First-principles data

| Compound | Symmetry | Method | Result |
|---|---|---|---|
| ordered K0.5Na0.5NiO2 | No. 1 | r2SCAN+U | average volume per atom 13.7 Å³ per atom |
| half-Heusler titanium cobalt antimonide | No. 216 | HSE06+D3 | computed minimum direct band gap 2.58 eV |